DFT results

the (0 1 0) Li2SnTeO6 surface [Pnn2, #34] was studied in r2SCAN+rVV10, where its depth of the valence band maximum below the vacuum level in semilocal DFT equals 8.23 eV and its surface semilocal EA equals 5.11 eV.
the (11-20) TlScSe2 surface [R-3m, #166] was studied in r2SCAN+rVV10, where its depth of the valence band maximum below the vacuum level in semilocal DFT equals 4.13 eV and its surface semilocal EA equals 3.47 eV.
Within r2SCAN+rVV10, the (20-1) surface of monoclinic SiAs [C2/m] is found to have a depth of the valence band maximum below the vacuum level in semilocal DFT of 4.80 eV and a surface semilocal EA of 3.95 eV.
Within r2SCAN+rVV10, the (1 1 -1) baddeleyite-type NbON surface [P21/c, #14] is found to have a depth of the valence band maximum below the vacuum level in semilocal DFT of 6.74 eV and a surface semilocal EA of 4.76 eV.
the (12-32) ZnAl2Se3S surface [R-3m, #166] was studied in r2SCAN+rVV10, where its depth of the valence band maximum below the vacuum level in semilocal DFT equals 6.26 eV and its surface semilocal EA equals 4.18 eV.
A (0 0 1) slab of UO2(SeO4) [P21/c, #14] was studied in r2SCAN+rVV10, where its depth of the valence band maximum below the vacuum level in semilocal DFT equals 8.75 eV and its surface semilocal EA equals 6.03 eV.
Within r2SCAN+rVV10, the (1 1 0) TlCuWS4 surface [I-4, #82] is found to have a depth of the valence band maximum below the vacuum level in semilocal DFT of 5.23 eV and a surface semilocal EA of 3.74 eV.
Within r2SCAN+rVV10, the (0 0 1) Nb2WO6(SeO4)2 surface [C2, #5] is found to have a depth of the valence band maximum below the vacuum level in semilocal DFT of 8.73 eV and a surface semilocal EA of 5.51 eV.
the (0 0 1) UB2O6 surface [C2/c, #15] was studied in r2SCAN+rVV10, where its depth of the valence band maximum below the vacuum level in semilocal DFT equals 8.25 eV and its surface semilocal EA equals 5.36 eV.
the (0 0 1) ZnNiF6 surface [P21/c, #14] (against: water) was studied in r2SCAN+rVV10, where its depth of the valence band maximum below the vacuum level in semilocal DFT equals 10.14 eV and its surface semilocal EA equals 8.33 eV.
Within r2SCAN+rVV10, the (0 0 1) Mo2O5Cl2 surface [P-1, #2] is found to have a depth of the valence band maximum below the vacuum level in semilocal DFT of 8.54 eV and a surface semilocal EA of 6.66 eV.
Within r2SCAN+rVV10, the (010) surface of CsLiO [Cmce] is found to have a depth of the valence band maximum below the vacuum level in semilocal DFT of 2.45 eV and a surface semilocal EA of -0.44 eV.
The (100) surface of Tl2Zn3Ga4S12 [I-4] (atoms: as cut) was studied in r2SCAN+rVV10, where its depth of the valence band maximum below the vacuum level in semilocal DFT equals 6.99 eV and its surface semilocal EA equals 5.18 eV.
the (1 0 0) MgGa2Se4 surface [I-4, #82] was studied in r2SCAN+rVV10, where its depth of the valence band maximum below the vacuum level in semilocal DFT equals 6.97 eV and its surface semilocal EA equals 4.47 eV.
Within r2SCAN+rVV10, the (10-10) In(IO3)3 surface [P63, #173] is found to have a depth of the valence band maximum below the vacuum level in semilocal DFT of 7.73 eV and a surface semilocal EA of 3.65 eV.